DFT results

We ran r2SCAN+rVV10 on the (110) surface plane of MgCdSn2P4 [I-4] (outermost layer MgSnP2, subsurface CdSnP2, from the bulk band edges) and found that its surface ionisation energy is 5.45 eV.
When melt-quenched amorphous Fe0.72Al0.05B0.23 is calculated with r2SCAN (remark: a learned potential made the glass), the ρ is 7.020 g/cm³, the mean coordination number is 12.11, the mean bond distance is 2.460 Å and the ΔE_form is -0.018 eV per atom.
When SbTe [Imm2] is calculated with r2SCAN+rVV10, the energy of exfoliation is 21.5 meV Å⁻², the exfoliation energy E_exf is 96 meV atom⁻¹, the monolayer WF is 4.84 eV, the monolayer thickness t (top to bottom atomic plane) is 4.21 Å and the interlayer d-spacing of the bulk is 7.52 Å.
When the (001) surface plane of ZrVO4 [I4_1/a] (outermost layer 2 O, subsurface ZrV) is calculated with r2SCAN+U, the atom-projected moment m of the V atoms closest to the surface is 0.75 μ_B.
We ran WC on Cs3AgBr4 [Pm-3m] (remark: doubtful) and found that its hole effective mass (harmonic mean over directions) is 1.431 mₑ.
When MoPd6Zn [P4/mmm] is calculated with r2SCAN (remark: without LO-TO splitting), the highest optical phonon frequency at Γ is 223 cm⁻¹.
We ran DD-RSH-CAM on a fluorine-on-tellurium substitution in Rb2Te3 [Pnma] (site 4c at 0.24 0.25 0.78) and found that its (+1/0) level relative to the valence band maximum is 0.55 eV, its (+1/0) level's depth below the conduction band minimum is 1.08 eV, its (0/-1) level relative to the valence band maximum is 0.82 eV and its (0/-1) level's depth below the conduction band minimum is 0.81 eV.
We ran vdW-DF2 on hexavanadium tridecaoxide (V6O13) [C2/m] and found that its spin moment at the V site is 0.77 μ_B and its spin moment at the O site is 0.11 μ_B.
When one boron and one palladium atom with their lattice sites swapped in CaPdBN [P4/nmm] (charge: 0) is calculated with r2SCAN (remark: ends as another defect, in which an exchanged atom lies far from the site that it was given), the swap energy ΔE_swap for two nearby atoms is 5.00 eV.
We ran PBEsol on TiPdSi2 [Pmn2_1] and found that its Debye temperature ΘD from the average sound velocity is 388.1 K.
We ran r2SCAN+rVV10 on a film of W(110) on ScPO4(100) and found that its vertical distance across the interface is 2.09 Å.
When ZrNbCo [Fddd] is calculated with r2SCAN, the position of the reflectivity dip is 420 nm and the minimum reflectance of the dip is 55 %.
When Ba2Rh4Si5 [Cmcm] is calculated with r2SCAN, the ε″ (interband, 0.5 eV) is 24, the ε″ (interband, 0.75 eV) is 21, the ε″ (interband, 1 eV) is 21, the ε″ (interband, 1.25 eV) is 21, the ε″ (interband, 1.5 eV) is 20 and the ε″ (interband, 2 eV) is 19.
We ran r2SCAN on RbBa2Pt8 [R3m] and found that its bulk elastic modulus is 118 GPa.
We ran r2SCAN+U on PdF2-type cobaltous fluoride and found that its F_vib(50 K) is 50 meV atom⁻¹, its F_vib(100 K) is 49 meV atom⁻¹, its F_vib(200 K) is 38 meV atom⁻¹, its F_vib(298 K) is 18 meV atom⁻¹, its F_vib(600 K) is -81 meV atom⁻¹ and its F_vib(1000 K) is -271 meV atom⁻¹.
We ran r2SCAN on MgAl5 [Amm2] and found that its average Bader volume per Mg atom is 6.1 Å3 and its average Bader volume per Al atom is 19.0 Å3.
We ran PBEsol on the (110) surface plane of Ti4CrPd3 [P4/mmm] (10.3 Å film) and found that its surface energy σ is 2.08 J m-2.
We ran r2SCAN+U on BaFeF6 [R-3m] and found that its average Bader volume per Ba atom is 22.6 Å3, its average Bader volume per Fe atom is 6.4 Å3 and its average Bader volume per F atom is 13.8 Å3.
When Ni2TiS4 [Imma] is calculated with r2SCAN, the volume is 16.8 Å^3/atom.
We ran HSE06 on HfAuIn [P-62m] and found that its calculated energy gap is 0.00 eV.
We ran PBEsol on Pd3Cu2 [R-3m] and found that its bulk elastic modulus is 190 GPa.
We ran r2SCAN on HfMnAl2 [Cmcm] and found that its volume-normalized absorption cross section of a small nanosphere in water (400–700 nm) is 14 μm²/μm³ and its volume-normalized absorption cross section of a small nanosphere in water (700–1350 nm) is 3.9 μm²/μm³.
When CaFe2AsP [I4mm] is calculated with HSE06, the calculated energy gap is 0.00 eV.
When a phosphorus-on-sulfur substitution (site 2 of 3) in La3AgSnS7 [P6_3] (1 in 14) is calculated with v2-sregTM, the total spin magnetic moment of the cell is 1.006 μ_B and the maximum spin magnetic moment on a single atom is 0.287 μ_B.